{"formula": "Co2GeS4", "sg": "Fd-3m", "case": "at 600 K", "xc": "r2SCAN", "remark": "metallic, and in good metals electrons carry most of the heat; the lattice part leaves out scattering by electrons, so may be too high", "κL [W/m·K]": 2.5, "kL (no isotope scattering) [W/m·K]": 2.5, "lattice thermal conductivity at a grain size of 100 nm [W/m·K]": 2.2, "phononic thermal diffusivity [mm²/s]": 1.0, "CV [MJ/(m³ K)]": 2.46, "anharmonic phonon line width in % of frequency (heat-capacity-weighted average)": 4.0}
{"formula": "SrCu3O4", "sg": "Cmmm", "case": "at 600 K", "xc": "r2SCAN", "phonon thermal conductivity along the a axis [W/m·K]": 4.5, "b-direction phonon thermal conductivity kph [W/m·K]": 4.1, "lattice thermal conductivity κl in the c direction [W/m·K]": 1.6}